Crystal  Symmetry  Case  Functional  Remark  Result  measured
BaCuIrO5  C2/c, No. 15  -  r2SCAN+U  -  highest spin moment in any atom-centred sphere 0.99 μ_B; stabilization energy of the best altermagnetic state over the best competing magnetic state -36 meV per magnetic atom  -
CoF2  P42/mnm  -  r2SCAN+U  -  Néel temperature T_N 28 K; T_ord (mean field) 40 K; T_CW -55 K; spin-wave bandwidth 7.8 meV; maximum magnon velocity 2.6 km s⁻¹; spin-wave velocity along the slowest direction 1.1 km s⁻¹  Néel temperature = 37 K (rutile), Curie-Weiss temperature = -48 K
Ru2HfAl  P4/mmm, No. 123  -  r2SCAN  -  free-carrier plasma energy without interband screening 5.27 eV; lowest principal unscreened plasma frequency 5.12 eV; position of the lowest plasmon resonance 21.61 eV; solar absorptivity of the opaque material 49 %; T_vis of a 10 nm film 26 %; width of the hyperbolic region 0.00 eV  -
Y2MnCo  R3m, No. 160  -  r2SCAN+rVV10  -  net magnetization 0.00 μ_B/atom  -
YbIn2  P63/mmc, No. 194  -  r2SCAN+rVV10  -  net magnetization 0.00 μ_B/atom  -
In6ReO12  R-3, No. 148  -  HSE06  -  calculated E_g (direct) 1.31 eV  -
LaHfNi10  Pmmm  -  r2SCAN  -  spin contribution to the total magnetic moment with SOC 3.28 μB per formula unit  -
NiIn2Te4  I-4  neutral Te-on-In antisite (site 1 of 2), 35-atom cell, from the pure elements  HSE06  doubtful: it includes the strain energy of another functional's geometry  energy of formation 1.21 eV  -
PdPtAgBi  F-43m, No. 216  -  r2SCAN  -  N_4d(E_F) of Pd in states/(eV·Pd atom) 0.30; N_5d(E_F) of Pt in states/(eV·Pt atom) 0.40; N_4d(E_F) of Ag in states/(eV·Ag atom) 0.066; N_6s(E_F) of Bi in states/(eV·Bi atom) 0.11; N_6p(E_F) of Bi in states/(eV·Bi atom) 0.44  -
Ta2W4Mo  R-3m, No. 166  -  r2SCAN  -  free-carrier plasma energy without interband screening 6.17 eV; lowest principal unscreened plasma frequency 5.56 eV; −Re(ε)/Im(ε) at a wavelength of 633 nm 0.04; solar absorptivity of the opaque material 37 %; T_vis of a 10 nm film 18 %; width of the hyperbolic region 0.00 eV  -
vacancy-ordered double perovskite Cs2TeBr6  Fm-3m, No. 225  -  r2SCAN+rVV10  -  net magnetization 0.00 μ_B/atom  -
Ba3SiS5  Pnma, No. 62  -  r2SCAN+rVV10  -  bulk modulus B 46 GPa  -
film of Ir(111) on Mo2N(100)  -  -  r2SCAN+rVV10  this method failed its lab check  work of separation W_sep 4.35 J/m2; W_ad (capped at 2γ_metal) 4.35 J/m2; contact angle θ 60 °  -
amorphous In2O3-ZnO-SnO2 (31.1 mol% SnO2 and 24.2 mol% In2O3, balance ZnO)  -  -  r2SCAN+rVV10  a learned potential made the glass; this method failed its lab check; its conductivities tend to be low  AF thermal conductivity at room temperature 0.800 W/mK; thermal diffusivity α at room temperature 0.312 mm²/s  -
La4InGa2  R-3m  -  r2SCAN  -  reflectance at 450 nm 60 %; reflectance at 550 nm 55 %; reflectance at 633 nm 55 %; reflectance at 650 nm 56 %  -
VSiAs  P4/nmm, No. 129  -  r2SCAN  -  bulk modulus B 158 GPa  -
Mg3Au2Bi  P4/mmm  -  r2SCAN  -  density of states at the Fermi level with spin-orbit coupling 0.31 per eV per atom  -
PtPS  Pbcn, No. 60  gap: HSE06, wavelength: 248, period: 100, width: 30, height: 150  an index that was given by hand  with an index that was given by hand  248 nm extinction ratio as a wire-grid polarizer 47.7 dB; pass-axis transmittance of the wire grid at 248 nm 42 %; optical constant n of the film at a wavelength of 248 nm 2.68; thin-film extinction coefficient (k) at λ = 248 nm 1.68  -
HoAlGe  Cmcm, No. 63  -  r2SCAN  -  bulk modulus B 91 GPa  -
Rb2Au3Tl  Pmma, No. 51  -  HSE06 + spin-orbit coupling  -  conductivity-to-relaxation-time ratio (undoped, c direction, 300 K) 46 ×10¹⁸ per Ω m s; conductivity-to-relaxation-time ratio (undoped, c direction, 600 K) 47 ×10¹⁸ per Ω m s; conductivity-to-relaxation-time ratio (undoped, c direction, 900 K) 49 ×10¹⁸ per Ω m s  -
Y2(CN2)3  R-3c, No. 167  (10-11) surface, CN2-terminated, with N beneath, from the bulk band edges  HSE06  -  surface electron affinity (EA) 2.27 eV  -
Br2ICl  C2/m  -  r2SCAN+D3(BJ)  -  average distance between Cl and its 2 nearest neighbours 2.524 Å; average distance between I and its 2 nearest neighbours 2.657 Å  -
La2Ni5Ir5  Pmmm, No. 47  -  r2SCAN  -  occupation n_5d per Ir atom 7.9; normalized first moment of the occupied Ir 5d projected density of states about E_F -3.03 eV  -
CaLaIn2  P4/mmm  -  r2SCAN  -  free-carrier plasma energy without interband screening 4.09 eV; lowest principal unscreened plasma frequency 3.77 eV; position of the lowest plasmon resonance 10.16 eV; −Re(ε)/Im(ε) at a wavelength of 633 nm 0.30; solar absorptivity of the opaque material 39 %; T_vis of a 10 nm film 22 %  -